DFT (r2SCAN) gives cubic Pr3InO in Pm-3m an energy above hull of 0.0 meV/atom, a states at Fermi level of 0.46 per eV per atom, an unenhanced Sommerfeld coefficient of 5.45 mJ/(mol K²) and a density of 7.27 g/cm³.
DFT (r2SCAN) gives Ti3ZnIn2 in P4/mmm an energy above hull of 19 meV/atom, a cohesive energy of 3.64 eV/atom, a states at Fermi level of 0.45 per eV per atom, an unenhanced Sommerfeld coefficient of 6.42 mJ/(mol K²) and a density of 6.78 g/cm³.
r²SCAN+rVV10 gives NiMnS4 in C2/m an energy above hull of 85 meV/atom, a cohesive energy of 3.99 eV/atom, a states at Fermi level of 0.21 per eV per atom, an unenhanced Sommerfeld coefficient of 2.94 mJ/(mol K²) and a density of 3.88 g/cm³.
DFT (r2SCAN) gives hexagonal TaNiZn in P-62m an energy above hull of 49 meV/atom, a cohesive energy of 4.89 eV/atom, a states at Fermi level of 0.45 per eV per atom, an unenhanced Sommerfeld coefficient of 3.18 mJ/(mol K²), a density of 12.34 g/cm³ and a formation energy with spin-orbit coupling of -0.191 eV/atom.